According to r2SCAN+rVV10, GePdSe<sub>3</sub> (space group C2/m) has a C<sub>44</sub> of 22.1 GPa, a C<sub>55</sub> of 5.5 GPa, a C<sub>66</sub> of 7.8 GPa, a C<sub>15</sub> of 0.3 GPa, a C<sub>25</sub> of -0.5 GPa and a C<sub>35</sub> of 0.0 GPa.

According to r2SCAN meta-GGA, HfAuAl (space group P-6m2) has a lowest optical-branch frequency at the BZ center (negative for an imaginary mode) of 78.03 cm-1.

According to GGA-PBEsol, B<sub>5</sub>BaO<sub>4</sub> (space group Pmn2<sub>1</sub>) has a shear modulus G of 96 GPa and a Young modulus of 235 GPa.

At the r2SCAN+rVV10 level, the (110) surface of C8H10Cl2MnN4O2 (space group C2/c) (ending in Cl over half a plane of H and H) shows a perpendicular relaxation of the outermost chlorine atoms away from the slab's central plane of -0.10 Å.

According to HSE06 hybrid DFT, Br<sub>8</sub>CdIn<sub>3</sub>K<sub>3</sub> (space group R-3m) has a computed band-gap energy of 3.52 eV.

At the r2SCAN meta-GGA level, Ba<sub>2</sub>OP<sub>2</sub>Zn<sub>2</sub> (space group C2/m) shows a Pugh ratio (K/G) of 1.67, a longitudinal elastic wave velocity (v<sub>l</sub>) of 4.54 km/s, a transverse speed of sound of 2.62 km/s, a mean sound velocity v<sub>m</sub> of 2.91 km/s, a θ<sub>D</sub> of 311 K and a minimum lattice thermal conductivity of 0.70 W/(m·K).

At the r2SCAN meta-GGA level, Ag<sub>6</sub>Mg<sub>2</sub>Zn<sub>3</sub> (space group C2/m) shows a maximum ρλ over the transport axes of 12.4 ×10⁻¹⁶ Ω m².

According to DFT-LDA, Y6Ga2Al (space group P-62m) has a near-Fermi-level density of states (DOS, window half-width ≈ 0.2 eV) of 1.491 states/eV per atom.